Calculated properties

* TlFeVSe3 (P21/m): DFT-r2SCAN net moment 0.00 μB per atom